Crystal & Symmetry & Theory & Optical transmission window width above the lowest-energy plasmon [eV] & Hyperbolic bandwidth [eV] & Chroma √(a*² + b*²) & Perceptual lightness L* & Redness (a*) & CIE b* \\
\hline
Sr3YO4 & Pm-3m & r²SCAN & 2.85 & 0.00 & 63 & 42 & 38 & 49 \\